Simulation summary

CsNaRuF6 [P312]; r²SCAN; separation of the valence-band edges of the two spin channels 0.76 eV